Calculated properties

[r2SCAN with HSE06 band edges] Li3BO3 (P21/c), Co on Li's site, site 4e at 0.01 0.23 0.48: zero phonon line (hole capture at charge 0) = 3.74 eV, relaxation energy (hole capture at charge 0) = 1.53 eV, mean phonon energy (hole capture at charge 0) = 73 meV, lower bound on the Huang Rhys factor (hole capture at charge 0) = 21.1, emission peak if radiative (hole capture at charge 0) = 2.21 eV
[r2SCAN with HSE06 band edges] In2Sr2O5 (C2/m), N atom occupying an O lattice site, atomic position 4i: 0.35, 0, 0.08: zero phonon line (hole capture at charge -1) = 1.67 eV
[r2SCAN with HSE06 band edges] tetragonal TiPbO3 (P4mm), Fe interstitial (remark: further charges may be stable): zero phonon line (electron capture at charge +3) = 1.68 eV, relaxation energy (electron capture at charge +3) = 0.63 eV, mean phonon energy (electron capture at charge +3) = 64 meV, lower bound on the Huang Rhys factor (electron capture at charge +3) = 9.9, classical barrier to nonradiative capture (electron capture at charge +3) = 0.43 eV, emission peak if radiative (electron capture at charge +3) = 1.04 eV
[r2SCAN+rVV10 with HSE06 band edges] In2BaSe4 (Fddd), Mg atom occupying an In lattice site, 32h site at (0.09, 0.3, 0.25) (remark: further charges may be stable): zero phonon line (electron capture at charge 0) = 2.11 eV, relaxation energy (electron capture at charge 0) = 0.64 eV, mean phonon energy (electron capture at charge 0) = 18 meV, lower bound on the Huang Rhys factor (electron capture at charge 0) = 36.2, classical barrier to nonradiative capture (electron capture at charge 0) = 0.84 eV, emission peak if radiative (electron capture at charge 0) = 1.47 eV
[r2SCAN with HSE06 band edges] wolframite-type TaGaO4, Ga on the Ta site (remark: further charges may be stable): zero phonon line (electron capture at charge -1) = 3.36 eV, relaxation energy (electron capture at charge -1) = 1.20 eV, mean phonon energy (electron capture at charge -1) = 54 meV, lower bound on the Huang Rhys factor (electron capture at charge -1) = 22.3, classical barrier to nonradiative capture (electron capture at charge -1) = 0.97 eV, emission peak if radiative (electron capture at charge -1) = 2.16 eV
[r2SCAN with HSE06 band edges] Mo4Na3K5O16 (P1), O self-interstitial: zero phonon line (hole capture at charge -1) = 3.45 eV, relaxation energy (hole capture at charge -1) = 2.63 eV
[r2SCAN with HSE06 band edges] SrCaNF (R3m), N vacancy (remark: further charges may be stable): zero phonon line (hole capture at charge +1) = 1.53 eV, relaxation energy (hole capture at charge +1) = 0.58 eV, mean phonon energy (hole capture at charge +1) = 40 meV, lower bound on the Huang Rhys factor (hole capture at charge +1) = 14.5, classical barrier to nonradiative capture (hole capture at charge +1) = 0.40 eV, emission peak if radiative (hole capture at charge +1) = 0.96 eV
[r2SCAN with HSE06 band edges] BeMgSe2 (I-42d), Be self-interstitial: zero phonon line (hole capture at charge 0) = 2.33 eV, relaxation energy (hole capture at charge 0) = 1.16 eV, mean phonon energy (hole capture at charge 0) = 40 meV, lower bound on the Huang Rhys factor (hole capture at charge 0) = 28.8, classical barrier to nonradiative capture (hole capture at charge 0) = 0.30 eV, emission peak if radiative (hole capture at charge 0) = 1.17 eV
[r2SCAN with HSE06 band edges] BaAl2Ge2O8 (C2/c), Ga on Ge's site, site 8f at 0.14 0.07 0.89: zero phonon line (electron capture at charge 0) = 3.64 eV, relaxation energy (electron capture at charge 0) = 1.66 eV, mean phonon energy (electron capture at charge 0) = 56 meV, lower bound on the Huang Rhys factor (electron capture at charge 0) = 29.7, classical barrier to nonradiative capture (electron capture at charge 0) = 0.59 eV, emission peak if radiative (electron capture at charge 0) = 1.98 eV
[r2SCAN with HSE06 band edges] hexagonal MgRbF3, Sc atom occupying a Mg lattice site, Wyckoff position 2a (0, 0, 0) (remark: further charges may be stable): zero phonon line (hole capture at charge 0) = 7.47 eV, relaxation energy (hole capture at charge 0) = 1.59 eV, mean phonon energy (hole capture at charge 0) = 56 meV, lower bound on the Huang Rhys factor (hole capture at charge 0) = 28.5, emission peak if radiative (hole capture at charge 0) = 5.88 eV
[r2SCAN with HSE06 band edges] Sr2CuGaO3S (P4/nmm), N on O's site, site 4f at 0.75 0.25 0.29 (remark: further charges may be stable): zero phonon line (electron capture at charge 0) = 1.53 eV, relaxation energy (electron capture at charge 0) = 0.70 eV, mean phonon energy (electron capture at charge 0) = 51 meV, lower bound on the Huang Rhys factor (electron capture at charge 0) = 13.9, classical barrier to nonradiative capture (electron capture at charge 0) = 0.24 eV, emission peak if radiative (electron capture at charge 0) = 0.83 eV
[r2SCAN with HSE06 band edges] FeSi4As4 (P1), Ge on As's site, site 1a at 0.33 0.23 0.77 (remark: further charges may be stable): zero phonon line (electron capture at charge 0) = 0.90 eV, relaxation energy (electron capture at charge 0) = 0.11 eV, mean phonon energy (electron capture at charge 0) = 38 meV, lower bound on the Huang Rhys factor (electron capture at charge 0) = 2.9, classical barrier to nonradiative capture (electron capture at charge 0) = 1.40 eV, emission peak if radiative (electron capture at charge 0) = 0.79 eV
[r2SCAN with HSE06 band edges] barium tetragermanate-type BaSi4O9 (P321), Tb atom occupying a Ba lattice site: zero phonon line (hole capture at charge 0) = 4.68 eV, relaxation energy (hole capture at charge 0) = 0.84 eV, mean phonon energy (hole capture at charge 0) = 70 meV, classical barrier to nonradiative capture (hole capture at charge 0) = 4.42 eV, emission peak if radiative (hole capture at charge 0) = 3.84 eV, emission width at 300 K (hole capture at charge 0) = 0.61 eV
[r2SCAN with HSE06 band edges] KSi2P3 (C2/c), Cr atom occupying a Si lattice site, Wyckoff position 8f (0.22, 0.44, 0.63) (remark: further charges may be stable): zero phonon line (electron capture at charge +1) = 1.03 eV, relaxation energy (electron capture at charge +1) = 0.22 eV, mean phonon energy (electron capture at charge +1) = 42 meV, lower bound on the Huang Rhys factor (electron capture at charge +1) = 5.3, classical barrier to nonradiative capture (electron capture at charge +1) = 0.74 eV, emission peak if radiative (electron capture at charge +1) = 0.81 eV
[r2SCAN+rVV10 with HSE06 band edges] Bi2WO10Te2 (C2/c), F atom occupying an O lattice site, Wyckoff position 8f (0.22, -0.0, 0.45): zero phonon line (hole capture at charge -1) = 2.40 eV, relaxation energy (hole capture at charge -1) = 0.98 eV, emission peak if radiative (hole capture at charge -1) = 1.42 eV, emission width at 300 K (hole capture at charge -1) = 0.59 eV
[r2SCAN with HSE06 band edges] BaSi2O5 (Pnma), vacancy on the Ba sublattice: zero phonon line (electron capture at charge -1) = 4.09 eV, relaxation energy (electron capture at charge -1) = 1.47 eV, mean phonon energy (electron capture at charge -1) = 80 meV, classical barrier to nonradiative capture (electron capture at charge -1) = 1.16 eV, emission peak if radiative (electron capture at charge -1) = 2.61 eV, emission width at 300 K (electron capture at charge -1) = 0.85 eV